1. Pr<sub>4</sub>Ga<sub>2</sub>O<sub>9</sub> (space group P2<sub>1</sub>/c), antisite Pr on the Ga sublattice, 4e site, x = 0.15, y = 0.19, z = 0.62, in the growth limit that most favours the defect: r2SCAN with HSE06 band edges (remark: further charges may be stable) formation energy (charge -1, Fermi level at VBM) 6.91 eV, formation energy (charge -2, Fermi level at VBM) 11.16 eV